Simulation summary

We ran r²SCAN on Y₃MgAl₈ (R3m) and found that its maximum ρλ over the transport axes is 23.2 ×10⁻¹⁶ Ω m².
When Sr₄InGa₃ (Pmm2) is calculated with r²SCAN, the maximum ρλ over the transport axes is 114 ×10⁻¹⁶ Ω m².
When Mn₂Rh₃Ir₃ (Pmmm) is calculated with r²SCAN, the maximum ρλ over the transport axes is 10.2 ×10⁻¹⁶ Ω m².
When CuZn₈ (I4/mmm) is calculated with r²SCAN, the maximum ρλ over the transport axes is 7.58 ×10⁻¹⁶ Ω m².